Task: estimate the DFT-PBEsol result for Ta2N (space group P-31m).
Answer: volume of the conventional unit cell 118.1 Å³ and number of formula units Z 3

Task: estimate the PET-MAD-S 1.6 (machine-learned potential) result for InAlPo₂ (space group I4/mcm, #140).
Answer: unit cell volume (16 atoms) 549.8 Å³

Q: What does DFT-PBEsol give for RbMg₂BO₃Br₂ (space group R32, #155)?
A: The cell volume (hexagonal axes) is 646.8 Å³ and the number of formula units Z is 3.

Task: estimate the DFT-PBEsol result for Zr₂PdSb₃ (space group P-4m2, #115).
Answer: unit-cell volume 130.7 Å³ and number of atoms in the cell 6

Task: estimate the DFT-PBEsol result for BaBiSe₂Br (space group I4mm, #107).
Answer: volume of the unit cell 345.5 Å³ and number of formula units Z 2

Q: What does DFT-HSE06 give for Nb₄Rh₄Bi₃Sb (space group P-43m, #215)?
A: The unit cell volume (12 atoms) is 244.8 Å³.

Q: What does DFT-r2SCAN give for MgScNi (space group Cmcm, #63)?
A: The volume of the conventional unit cell is 223.2 Å³, the number of formula units Z is 4 and the volume per atom is 18.60 Å³.

Q: What does TM give for CaMg₂Ga₂ (space group I4/mmm, #139) (remark: doubtful: the cell isn't fully relaxed)?
A: The unit cell volume is 219.5 Å³ and the number of formula units Z is 2.

Q: What does r²SCAN+SOC give for VRh (space group Cmmm, #65)?
A: The unit cell volume (8 atoms) is 107.1 Å³.

Task: estimate the DFT-PBEsol result for In₂MnSn₂S₆ (space group C2/m, #12).
Answer: conventional cell volume (22 atoms) 484.9 Å³

Task: estimate the DFT-r2SCAN result for ZrCoSn (space group P-62m, #189).
Answer: conventional cell volume (9 atoms) 158.7 Å³ and volume per atom 17.63 Å³

Task: estimate the PET-OMat-S (machine-learned potential) result for perovskite strontium ferrate(IV).
Answer: unit cell volume 59.46 Å³ and number of formula units Z 1

Q: What does DFT-PBEsol give for SnGeO₄ (space group I4₁/a, #88)?
A: The conventional cell volume is 249.4 Å³ and the number of formula units Z is 4.

Task: estimate the DFT-HSE06 result for Ca2AuPd (space group P4/mmm).
Answer: unit cell volume (4 atoms) 93.44 Å³ and volume per atom 23.36 Å³

Task: estimate the r²SCAN+D3(BJ)-ATM result for Sc₄AsS₄ (space group C2/m, #12).
Answer: unit cell volume (Z = 2) 362.0 Å³ and volume per atom 20.11 Å³

Task: estimate the DFT-PBEsol result for Ti3Co3SiGe2 (space group P-6).
Answer: volume of the unit cell (9 atoms) 117.4 Å³